Simulation summary

1. tetragonal strontium titanate in I4/mcm, No. 140, Fe_Ti–v_O complex: r²SCAN (remark: sensitive to the host's soft mode; the perfect host can distort, which the reference lacks) (4+/3+) charge transition level above the VBM -0.02 eV, (3+/2+) charge transition level above the VBM 0.35 eV, (2+/+) charge transition level above the VBM 1.11 eV, (+/0) charge transition level above the VBM 2.28 eV
2. Co7Ti4Ge6 in Im-3m, No. 229: r²SCAN net magnetization 0.06 μB per atom
3. PdZn5 in P-62m: r²SCAN (remark: metallic, and in good metals electrons carry most of the heat) κ_e (Wiedemann–Franz, 300 K) 110 W/m·K, B/G 2.57, v_l 4.56 km/s, transverse speed of sound 2.31 km/s, mean acoustic wave velocity 2.58 km/s, T_Debye 320 K, κ_L,min 0.88 W/m·K
4. NpLiNa2O4 in P2/m, No. 10: r²SCAN CBM effective mass 8.60 m_0
5. ScBi3O7 in C222_1, No. 20: HSE06 + SOC intrinsic σ/τ along c at 300 K 0.080 ×10¹⁸ per Ω m s, intrinsic σ/τ along c at 600 K 0.79 ×10¹⁸ per Ω m s, intrinsic σ/τ along c at 900 K 2.4 ×10¹⁸ per Ω m s
6. CrCuSr2O3S in P4/nmm, No. 129: r²SCAN square root of the per-axis mean-square displacement (MSD) of Sr at 298 K 0.076 Å, square root of the per-axis mean-square displacement (MSD) of Cu at 298 K 0.131 Å, square root of the per-axis mean-square displacement (MSD) of Cr at 298 K 0.061 Å, square root of the per-axis mean-square displacement (MSD) of O at 298 K 0.085 Å, square root of the per-axis mean-square displacement (MSD) of S at 298 K 0.087 Å
7. CuZr2As4 in P-4m2, No. 115: HSE06 (remark: without LO-TO splitting) highest-frequency Γ mode without LO–TO splitting 230 cm^-1
8. Tl3AsS4 fangite, temperature: 300 K: r²SCAN+rVV10 median mean free path Λ of thermal energy carriers 9.2 nm, median group velocity of heat-carrying phonons 0.98 km/s, median relaxation time of heat-carrying phonons 8.8 ps
9. SnSr2 in Pnma, No. 62, In_Sn, in the growth limit that most favours this defect: r²SCAN with HSE06 band edges defect formation energy E^f for a mid-gap Fermi level 0.15 eV
10. Al2Au7Cu2 in C2/m, No. 12: r²SCAN absolute value of the nuclear quadrupole coupling constant of aluminum 4.15 MHz, highest Al NQR frequency 1.23 MHz
11. silver indium tungstate in P2/c, No. 13, Ag_In: r²SCAN with HSE06 band edges (remark: further charges may be stable) 300 K emission peak width (FWHM) for capture of a CBM electron by the -1 charge state 0.49 eV
12. Cs2Mo5O16 in C2/c: r²SCAN shifted to the HSE06 gap E_onset (direct absorption, α = 1/μm) 4.62 eV, calculated absorption threshold measured from the band-gap energy 0.24 eV, E_onset (direct absorption, α = 10/μm) 4.96 eV, direct optical absorption coefficient α at λ = 589 nm 0.00 per μm, ideal solar conversion efficiency of a 0.5 micron thick PV cell without phonon-assisted absorption 0.0 %